Computed values

Task: estimate the AM05 result for orthorhombic ZrCr5MoP4 [Amm2] (remark: another spin order may be lower).
Answer: net magnetic moment 1.19 μB/formula unit

Task: estimate the r²SCAN result for rhombohedral TiW8Mn [R-3m].
Answer: total spin moment per formula unit 0.00 μB

Task: estimate the r2SCAN+rVV10 result for hexagonal Pt2SbTe2 [P63/mmc].
Answer: net magnetic moment per f.u. 0.00 μ_B

Q: What does vdW-DF2 give for Be3Mn4Si3O12S [P-43n] (remark: in its own antiferromagnetic order)?
A: The magnetic moment is 0.00 μB per formula unit.

Q: What does r²SCAN give for aragonite-type lead(II) carbonate?
A: The magnetic moment is 0.00 μB per formula unit.

Q: What does r2SCAN+rVV10 give for La2GeTe4 [C2/m]?
A: The magnetic moment per formula unit is 0.00 μB.

Q: What does r2SCAN+rVV10 give for orthorhombic CuMnOSe [Pmmn] (remark: the magnetic order is undecided)?
A: The magnetic moment is 0.00 μB per formula unit.

Q: What does r²SCAN give for cubic CaNi8F24 [Pm-3]?
A: The magnetic moment per formula unit is 10.00 μB.

Q: What does r2SCAN0 give for cubic Mg31VO32 [Pm-3m] (remark: the magnetic order is undecided)?
A: The total magnetic moment is 3.00 μB/formula unit.

Q: What does r²SCAN give for monoclinic Hf2ZrO [Cc]?
A: The total spin moment per formula unit is 0.00 μB.

Q: What does r²SCAN give for orthorhombic TiTaO4 [P21212] (remark: another spin order may be lower)?
A: The magnetic moment is 1.00 μB/formula unit.

Task: estimate the r2SCAN+U+rVV10 result for rhombohedral Cs2NiMnBr6 [R-3m].
Answer: net magnetic moment 3.0 μB per formula unit

Task: estimate the r2SCAN+rVV10 result for tetragonal Zn2SiO3Se [I4/mmm].
Answer: total magnetic moment 0.00 μB per formula unit

Q: What does r²SCAN give for tetragonal La4Ni5PtMn2Si8 [I-42m] (remark: another spin order may be lower)?
A: The total magnetic moment is 6.28 μB per formula unit.

Task: estimate the r²SCAN result for rhombohedral In2SeS2 [R-3m].
Answer: total magnetic moment per formula unit 0.00 μB

Task: estimate the r²SCAN result for AuIn3O6 [P-1].
Answer: total magnetic moment 0.00 μB/formula unit

Q: What does r²SCAN give for Ti2GeN4 [Fd-3m]?
A: The total magnetic moment is 0.00 μB/formula unit.

Task: estimate the r2SCAN+rVV10 result for rhombohedral BaCaNCl [R3m].
Answer: net magnetic moment 0.00 μB/formula unit

Task: estimate the HSEsol result for Ti2GeO6 [I41/amd].
Answer: magnetic moment 0.00 μB per formula unit

Q: What does r2SCAN+rVV10 give for tetragonal vanadyl arsenate [P4/n]?
A: The magnetic moment is 0.00 μB per formula unit.

Q: What does r2SCAN+U give for AlVBO5 [P21/c] (remark: the magnetic order is undecided)?
A: The magnetic moment is 1.00 μB per formula unit.

Task: estimate the PBE+U result for orthorhombic CsVMoO6 [Imma].
Answer: magnetic moment 0.00 μB/formula unit

Task: estimate the r²SCAN result for tetragonal HgZnI2 [I-4m2].
Answer: magnetic moment 0.00 μB/formula unit

Task: estimate the r²SCAN result for MgZnSnIrSbO8 [P21].
Answer: total spin moment 0.00 μB per formula unit

Task: estimate the r²SCAN result for hexagonal sodium tin trifluoride [P63mc].
Answer: total magnetic moment per formula unit 0.00 μB

Task: estimate the HSE06 result for NdSc3O8 [Cm] (remark: another spin order may be lower).
Answer: magnetic moment per formula unit 3.0 μB

Task: estimate the HSE06 result for rhombohedral NdCu3S3 [R-3] (remark: 4f moments left out).
Answer: total magnetic moment per formula unit 0.00 μB

Q: What does PBE give for cubic scandium monogermanide [Pm-3m]?
A: The total spin moment is 0.00 μB/formula unit.

Q: What does r2SCAN+rVV10 give for monoclinic C24H22Mn3N28 [C2]?
A: The total spin moment per formula unit is 5.00 μB.

Task: estimate the r²SCAN result for tetragonal LaY2PdAg2 [P4/mmm] (remark: the magnetic order is undecided).
Answer: total spin moment 0.29 μB per formula unit

Q: What does r²SCAN give for monoclinic Pb2Cu3B4O11 [P2/c]?
A: The net moment per formula unit is 0.00 μB.

Task: estimate the r2SCAN+U+rVV10 result for monoclinic MnGe2Se4 [C2/m].
Answer: magnetic moment per formula unit 0.00 μB